DFT results

compound & space group & functional & result \\
\hline
Ga$_{7}$AlIn$_{2}$Au$_{6}$Ca$_{4}$ & I$\bar{4}$2m, no. 121 & PET-OMat-S (machine-learned potential) & volume of the conventional unit cell 856.9 Å³; number of formula units Z 2; volume per atom 21.42 Å³ \\
In4P3As & Cm & MACE-MPA-0 (machine-learned potential) & volume of the conventional unit cell 437.6 Å³; number of formula units Z 2 \\
Mo$_{2}$CdCaO$_{8}$ & I$\bar{4}$, no. 82 & DFT-PBEsol & volume of the conventional unit cell 298.9 Å³; number of formula units Z 2 \\
MoTiN$_{2}$ & P$\bar{3}$m1, no. 164 & SevenNet-l3i5 (machine-learned potential) & volume of the conventional unit cell (Z = 1) 40.52 Å³ \\